Computed values

Formula  Space group  Case  Theory  Cubic forces at classical thermal displacements percent of harmonic  Four phonon percent of heat carrying phonons scattering  Tunnelling percent of conductivity
CuLa2P2O  No. 12  at T = 300 K  r²SCAN  18  5  3